monoclinic Y2Se3 [C2/m, no. 12]
functional: DFT (PBEsol)
cell volume: 555.3 Å³
number of formula units Z: 4

NaBaAgTiS4 [I-4]
functional: PET-OMat-S (machine-learned potential)
cell volume: 405.2 Å³
number of atoms in the cell: 16